With DFT (r2SCAN), we obtain for orthorhombic Al2Fe3Cr(021) surface (space group Cmmm) (terminated by half a layer of Al over Fe) a magnetic moment within the atomic spheres of the uppermost Fe atoms of 2.89 Bohr magnetons.

With DFT (r2SCAN), we obtain for L12-ordered PtFe3(110) surface (terminated by half a layer of Fe over FePt) a magnetic moment within the atomic spheres of the uppermost Fe atoms of 3.11 Bohr magnetons and a magnetic moment within the atomic spheres of the uppermost Pt atoms of 0.42 Bohr magnetons.